First-principles data

* CeBN2 [P-1]: r2SCAN meta-GGA mean Bader basin volume (Ce) 17.7 Å³, mean Bader basin volume (B) 2.1 Å³, mean Bader basin volume (N) 14.6 Å³
* tungsten oxytetrafluoride [No. 79]: r2SCAN+rVV10 mean Bader basin volume (W) 8.6 Å³, mean Bader basin volume (O) 13.8 Å³, mean Bader basin volume (F) 14.1 Å³